Computed values

Compound	Symmetry	System	Functional	Result
InScN	#166	-	GGA-PBEsol	average DOS within approximately ±0.2 eV of the Fermi level 0.294 states/eV per atom; Voigt–Reuss–Hill shear modulus 12.68 GPa; E_VRH 35.42 GPa; single-crystal elastic constant C11 135.4 GPa; single-crystal elastic constant C12 113.1 GPa; single-crystal elastic constant C13 22.73 GPa
Cu3AsSe4	P-43m	-	vdW-DF3-opt2	average DOS within approximately ±0.2 eV of the Fermi level 0.456 states/eV per atom
MgNbCu4	F-43m	on the lattice of MgZrCu4	HSE	average DOS within approximately ±0.2 eV of the Fermi level 0.608 states/eV per atom
Ag2Ti	#139	-	HSE	average DOS within approximately ±0.2 eV of the Fermi level 0.339 states/eV per atom; spin polarisation near the Fermi level 28.53 %; largest local spin magnetic moment μ_spin 0.765 μ_B
GaAgZr2	#25	-	TM	average DOS within approximately ±0.2 eV of the Fermi level 0.675 states/eV per atom; mean carrier speed at the Fermi energy 3.018 10⁵ m/s
ordered Hf0.5Zr0.5RuSb	#115	+2.4% uniaxial strain along [110]	HSEsol	average DOS within approximately ±0.2 eV of the Fermi level 1.005 states/eV per atom; ΔE vs. the undeformed cell 5.567 meV per atom; applied uniaxial stress (σ > 0 for tension) 3.744 GPa
SnCa2Ba	#63	+1.6% biaxial strain in the (001) plane	GGA-PBEsol	average DOS within approximately ±0.2 eV of the Fermi level 0.509 states/eV per atom; ΔE vs. the undeformed cell 1.727 meV per atom; mean biaxial stress (tension positive) 0.488 GPa
InAgPdBa	#160	-	r²SCAN	average DOS within approximately ±0.2 eV of the Fermi level 0.555 states/eV per atom; mean carrier speed at the Fermi energy 5.790 10⁵ m/s; Drude plasma energy ħω_p averaged over directions 4.900 eV; Drude plasma frequency for light polarized in the basal plane 5.773 eV; Drude plasma energy ħω_p along the c axis 2.320 eV; product of resistivity and electron mean free path, averaged over directions 16.13 10⁻¹⁶ Ω m²
Pt2CoFe2Mn(110)	#99	3.7 Å film	PBEsol+SOC	average DOS within approximately ±0.2 eV of the Fermi level 1.091 states/eV per atom; largest local spin magnetic moment μ_spin 3.551 μ_B; max. abs. orbital moment on a single atom 0.082 μ_B
MoPAs	#36	-	GGA-PBEsol	average DOS within approximately ±0.2 eV of the Fermi level 0.173 states/eV per atom; Voigt–Reuss–Hill shear modulus 121.5 GPa; E_VRH 296.1 GPa; VRH Poisson's ratio 0.219; longitudinal sound velocity vl (polycrystalline) 6.830 km/s; polycrystalline transverse sound velocity 4.097 km/s
Au2MoNb2	#139	-	LAK	average DOS within approximately ±0.2 eV of the Fermi level 0.541 states/eV per atom
ordered Mg0.5Zn0.5Pt3	#225	-2.4% biaxial strain in the (111) plane	HSE	average DOS within approximately ±0.2 eV of the Fermi level 0.687 states/eV per atom; ΔE vs. the undeformed cell 24.02 meV per atom; mean biaxial stress (tension positive) -11.50 GPa
TiTe	#187	-	HISS	average DOS within approximately ±0.2 eV of the Fermi level 0.173 states/eV per atom; mean carrier speed at the Fermi energy 2.757 10⁵ m/s
ZrYC2	#123	-	r²SCAN	average DOS within approximately ±0.2 eV of the Fermi level 0.439 states/eV per atom; mean carrier speed at the Fermi energy 6.190 10⁵ m/s; Drude plasma energy ħω_p averaged over directions 5.775 eV; Drude plasma frequency for light polarized in the basal plane 5.822 eV; Drude plasma energy ħω_p along the c axis 5.681 eV; product of resistivity and electron mean free path, averaged over directions 9.771 10⁻¹⁶ Ω m²
Ti5V	P-62m	-	HSEsol+SOC	average DOS within approximately ±0.2 eV of the Fermi level 0.990 states/eV per atom
KNi2Sb2P2	Immm	(100) surface, 6.3 Å film	r²SCAN	average DOS within approximately ±0.2 eV of the Fermi level 0.572 states/eV per atom